V₃Cu₂Ca₃O₁₂ (Fddd, #70)
functional: r2SCAN+U
energy above the convex hull: 10 meV/atom
total density of states (TDOS) at EF: 0.20 per eV per atom
Sommerfeld constant without mass enhancement: 9.4 mJ/(mol K²)
ρ_calc: 4.12 g/cm³

Ca2Rh2Ga3 (C2/m)
functional: DFT-r2SCAN
energy above the convex hull: 16 meV/atom
cohesive energy per atom: 4.09 eV per atom
total density of states (TDOS) at EF: 0.36 per eV per atom
Sommerfeld constant without mass enhancement: 5.88 mJ/(mol K²)
ρ_calc: 6.05 g/cm³